DFT results

formula & symmetry & functional & volume per atom [Å3/atom] \\
\hline
AgZrP2 & P4/nmm & DFT-PBEsol & 16.4 \\